Q: What does r²SCAN give for CdZn₃Se₄ in #215?
A: The static dielectric constant κ is 9.7.

Q: What does r²SCAN give for Cu₂O in #227?
A: The static dielectric constant κ is 3.3.
Measurements on Cu2O (Pn-3m) find a static permittivity of 7.6.

Task: estimate the r²SCAN result for Y₂C₃N₆ in #12 ((001) in-plane biaxial strain of -1.2%).
Answer: static dielectric constant κ 10.5

Q: What does r²SCAN+D3(BJ)-ATM give for K₂YO₆Br in #225?
A: The static dielectric constant κ is 15.3.

Task: estimate the r²SCAN result for Li₄(OH)₃Br in #11.
Answer: static dielectric constant κ 4.6

Q: What does r²SCAN and r²SCAN+rVV10 give for WMoSe₄ in #187?
A: The static dielectric constant κ is 12.6.

Task: estimate the GGA-PBEsol result for Rb₅NaO₂Te in #123 (remark: doubtful).
Answer: static dielectric constant κ 8.4

Task: estimate the LDA+U result for Co₄P₄SeS₃ in #146.
Answer: static dielectric constant κ 22.6